Calculated properties

formula & symmetry & theory & result \\
\hline
rhombohedral NaSn$_{2}$Sb$_{2}$ & R$\bar{3}$m & r²SCAN+rVV10 & unit cell volume (hexagonal axes, Z = 6) 953.1 Å³ \\
orthorhombic PdSnSe$_{2}$ & Imma & r²SCAN+rVV10 & unit cell volume 382.1 Å³; number of formula units Z 4 \\
monoclinic AgCo$_{3}$CrSe$_{5}$ & Cm & DFT (r2SCAN) & unit cell volume (Z = 2) 441.8 Å³ \\
orthorhombic Ti$_{3}$Ga & Pmmn & DFT (PBEsol) & unit cell volume (8 atoms) 126.5 Å³ \\
MgIr2O6 & P42/mnm & DFT (PBEsol) & unit cell volume (Z = 2) 190.4 Å³; volume per atom 10.58 Å³ \\
cubic SnOS & P2$_{1}$3 & MACE-MPA-0 (machine-learned potential) & unit cell volume 191.6 Å³; number of atoms in the cell 12; volume per atom 15.97 Å³ \\
monoclinic La$_{6}$Sb$_{3}$Se$_{2}$S & C2/m & CHGNet 0.3.0 (machine-learned potential) & unit cell volume 749.5 Å³; number of atoms in the cell 24 \\
CsNbB2O6 & Pmn21 & hybrid DFT (HSE06) & unit cell volume 298.6 Å³; number of formula units Z 2; volume per atom 14.93 Å³ \\
tetragonal Fe$_{3}$Ni$_{4}$Si & I4/mmm & PET-OMat-S (machine-learned potential) & unit cell volume 178.0 Å³; number of atoms in the cell 16 \\
hexagonal BaCo$_{2}$Al$_{9}$ & P6/mmm & DFT (r2SCAN) & unit cell volume (Z = 1) 212.3 Å³ \\
cubic Sc$_{4}$TeSe$_{3}$ & Pm$\bar{3}$m & PET-OMat-S (machine-learned potential) & unit cell volume (8 atoms) 175.7 Å³ \\
rhombohedral Sr$_{2}$AuP & R$\bar{3}$m & rMS-RPBEl & unit cell volume (hexagonal axes, Z = 3) 399.0 Å³ \\